DFT results

Cu2RhIn (P4/mmm)
functional: r2SCAN
unit-cell volume: 56.72 Å³
number of formula units Z: 1

orthorhombic InMg2PN4 (Pmn2_1, orthorhombic)
functional: r2SCAN+D4
unit-cell volume (16 atoms): 188.8 Å³

tetragonal ZrBaO2I2 (P4mm, tetragonal)
functional: PBE+D3(BJ)
unit-cell volume (6 atoms): 147.4 Å³

trigonal Ag3ScY2S6 (P31m, trigonal)
functional: PBEsol
unit-cell volume: 258.3 Å³
number of formula units Z: 1

cubic Sr2NH (Fd-3m, cubic)
functional: vdW-DF3-opt2
unit-cell volume: 1233 Å³
number of formula units Z: 16

fcc La
functional: PBEsol
unit-cell volume (4 atoms): 136.3 Å³

monoclinic Ti2CsCl7 (P2_1/m, monoclinic)
functional: r2SCAN+rVV10
unit-cell volume: 521.4 Å³
number of atoms in the cell: 20

L13 CuPt3
functional: MS2
unit-cell volume: 113.0 Å³
number of formula units Z: 2

Ta2Pd3Pt4 (C2/m)
functional: r2SCAN
unit-cell volume: 277.0 Å³
number of atoms in the cell: 18
volume per atom: 15.39 Å³

orthorhombic Mo3W3B2P2 (Amm2, orthorhombic)
functional: PET-OMAD-S (machine-learned potential)
unit-cell volume: 252.0 Å³
number of formula units Z: 2

hexagonal AlB2 (P6/mmm, hexagonal)
functional: HSE06
unit-cell volume (Z = 1): 25.35 Å³

orthorhombic Sn2SbVO6 (Pmm2, orthorhombic)
functional: PBEsol
unit-cell volume (10 atoms): 141.4 Å³

Sr4AuGa3 (Pmm2)
functional: r2SCAN
unit-cell volume (8 atoms): 246.5 Å³
volume per atom: 30.81 Å³

trigonal Ag2CaBaAs2 (P-3m1, trigonal)
functional: PBEsol
unit-cell volume: 144.5 Å³
number of atoms in the cell: 6

rhombohedral CoGeO3 (R-3, rhombohedral)
functional: r2SCAN+U
unit-cell volume (hexagonal axes, Z = 6): 296.7 Å³

monoclinic TiZrN2O (Cc, monoclinic)
functional: PBE
unit-cell volume: 235.8 Å³
number of formula units Z: 4
volume per atom: 11.79 Å³

monoclinic NO3Br (P2_1, monoclinic)
functional: r2SCAN+D4
unit-cell volume (10 atoms): 172.9 Å³

trigonal VZnRbO4 (P31c, trigonal)
functional: r2SCAN
unit-cell volume: 240.7 Å³
number of formula units Z: 2

monoclinic C4O2N3Cl3 (C2/m, monoclinic)
functional: r2SCAN+D4
unit-cell volume (48 atoms): 856.3 Å³
volume per atom: 17.84 Å³

trigonal In6PAs3Sb2 (P3m1, trigonal)
functional: GAM
unit-cell volume: 391.6 Å³
number of atoms in the cell: 12

tetragonal YOF (P4/nmm)
functional: B3LYP
unit-cell volume (Z = 2): 82.08 Å³
volume per atom: 13.68 Å³

rhombohedral ZnNi8Sc3 (R3m, rhombohedral)
functional: r2SCAN
unit-cell volume (hexagonal axes, 36 atoms): 466.2 Å³
volume per atom: 12.95 Å³

Cs3RbPd2H4 (Amm2)
functional: r2SCAN
unit-cell volume: 524.9 Å³
number of atoms in the cell: 20

CaCuAl4Ge2 (R-3m)
functional: r2SCAN+rVV10+SOC
unit-cell volume (hexagonal axes): 458.3 Å³
number of atoms in the cell: 24